DFT results

crystal; theory; remark; low-frequency dielectric constant
amorphous Si58Mg42 oxynitride with 26% N; r²SCAN; a learned potential made the glass; 8.115
As15Ge12Se63Te10 glass; r²SCAN; a learned potential made the glass; 10.443
Y2O3-HfO2-La2O3-SiO2 glass (25.6 mol% HfO2, 14.4 mol% SiO2 and 10.4 mol% La2O3, balance Y2O3); r²SCAN; a learned potential made the glass; 17.815
HfO2-Al2O3-ZrO2 glass (25 mol% Al2O3 and 6.2 mol% ZrO2, balance HfO2); r²SCAN; a learned potential made the glass; 15.150
amorphous Ta58Ga42 oxide; r²SCAN; a learned potential made the glass; 15.467
Zr0.92Hf0.08O2 glass; r²SCAN; a learned potential made the glass; 24.770
As16Se71Sn13 glass; r²SCAN; a learned potential made the glass; 11.389